Calculated properties

Within r2SCAN+rVV10, La$_2$GeP in Cmcm is found to have an optical absorption per unit volume of a small spherical particle in water between 400 and 700 nm of 12 μm²/μm³ and an optical absorption per unit volume of a small spherical particle in water between 700 and 1350 nm of 7.0 μm²/μm³.
Within r²SCAN, LaPdAlN in P4/nmm is found to have an optical absorption per unit volume of a small spherical particle in water between 400 and 700 nm of 21 μm²/μm³ and an optical absorption per unit volume of a small spherical particle in water between 700 and 1350 nm of 15 μm²/μm³.
Ga$_3$CuTi$_2$ in Fmmm was studied in r²SCAN, where its optical absorption per unit volume of a small spherical particle in water between 400 and 700 nm equals 12 μm²/μm³ and its optical absorption per unit volume of a small spherical particle in water between 700 and 1350 nm equals 5.6 μm²/μm³.
Within r²SCAN, Mg4RhPdGe2 in P-6m2 is found to have an optical absorption per unit volume of a small spherical particle in water between 400 and 700 nm of 17 μm²/μm³ and an optical absorption per unit volume of a small spherical particle in water between 700 and 1350 nm of 5.2 μm²/μm³.
Within r²SCAN, Al$_3$ZnPd$_2$ in P4/mmm is found to have an optical absorption per unit volume of a small spherical particle in water between 400 and 700 nm of 12 μm²/μm³ and an optical absorption per unit volume of a small spherical particle in water between 700 and 1350 nm of 3.3 μm²/μm³.
Within r²SCAN, Cu$_3$Y$_4$O$_4$S$_4$ in I-42m is found to have an optical absorption per unit volume of a small spherical particle in water between 400 and 700 nm of 2.2 μm²/μm³ and an optical absorption per unit volume of a small spherical particle in water between 700 and 1350 nm of 1.8 μm²/μm³.
Sr3CaMg8 in R3m was studied in r²SCAN, where its optical absorption per unit volume of a small spherical particle in water between 400 and 700 nm equals 35 μm²/μm³ and its optical absorption per unit volume of a small spherical particle in water between 700 and 1350 nm equals 2.8 μm²/μm³.
Within r²SCAN, GaAuAg$_4$ in Amm2 is found to have an optical absorption per unit volume of a small spherical particle in water between 400 and 700 nm of 21 μm²/μm³ and an optical absorption per unit volume of a small spherical particle in water between 700 and 1350 nm of 1.8 μm²/μm³.